First-principles data

r2SCAN run on rhombohedral LiBiO3 (R-3) finished: unit cell volume (hexagonal axes) = 373.0 Å³, number of atoms in the cell = 30
r2SCAN run on rhombohedral SrEu2(AsO4)2 (R-3m) finished: volume of the conventional unit cell (hexagonal axes) = 539.8 Å³, number of atoms in the cell = 39, volume per atom = 13.84 Å³
HISS+SOC run on orthorhombic Ti2ZnGa5 (Cmmm) finished: volume of the conventional unit cell = 244.2 Å³, number of atoms in the cell = 16
PBEsol run on orthorhombic In7BAs8 (Pmm2) finished: unit-cell volume (16 atoms) = 418.3 Å³